Computed values

compound & symmetry & functional & volume [Å³/atom] \\
\hline
monoclinic CsHS₃ & P2₁ & PET-OMat-S (machine-learned potential) & 30.3 \\